Calculated properties

Pb2TiSnO6 [#107]
functional: vdW-DF
volume of the conventional unit cell (20 atoms): 312.8 Å³

RbNaLi2Te2 [#99]
functional: r2SCAN+D3(BJ)
volume of the conventional unit cell: 176.0 Å³
number of atoms in the cell: 6

GaBSb2 [#115]
functional: GGA-PBEsol
volume of the conventional unit cell: 91.41 Å³
number of atoms in the cell: 4

Ta2PtPd [#38]
functional: r2SCAN+SOC
volume of the conventional unit cell: 131.4 Å³
number of formula units Z: 2